{"formula": "ScZn3", "sg": "Cmcm, orthorhombic", "xc": "r2SCAN", "interband contribution to ε2 at 3 eV": 13, "interband contribution to ε2 at 5 eV": 9.8}
{"formula": "SrAuGa3", "sg": "I4mm, tetragonal", "xc": "r2SCAN", "interband contribution to ε2 at 0.5 eV": 44, "interband contribution to ε2 at 0.75 eV": 19, "interband contribution to ε2 at 1 eV": 21, "interband contribution to ε2 at 1.25 eV": 31, "interband contribution to ε2 at 1.5 eV": 37, "interband contribution to ε2 at 2 eV": 14}
{"formula": "VNi6Ga", "sg": "P4/mmm, tetragonal", "xc": "r2SCAN", "interband contribution to ε2 at 0.5 eV": 33, "interband contribution to ε2 at 0.75 eV": 85, "interband contribution to ε2 at 1 eV": 62, "interband contribution to ε2 at 1.25 eV": 64, "interband contribution to ε2 at 1.5 eV": 73, "interband contribution to ε2 at 2 eV": 35}
{"formula": "YIrB", "sg": "P-6m2, hexagonal", "xc": "r2SCAN", "interband contribution to ε2 at 0.5 eV": 18, "interband contribution to ε2 at 0.75 eV": 29, "interband contribution to ε2 at 1 eV": 26, "interband contribution to ε2 at 1.25 eV": 19, "interband contribution to ε2 at 1.5 eV": 14, "interband contribution to ε2 at 2 eV": 10}